Simulation summary

compound  space group  system  theory  remark  unpaired electron number in the q = +2 state  unpaired electron number in the q = +1 state  unpaired electron number in the q = 0 state
MgSO4  Cmcm  O vacancy, site 8g at 0.23 0.46 0.25  r2SCAN with HSE06 band edges  further charges may be stable  0.00  1  0.00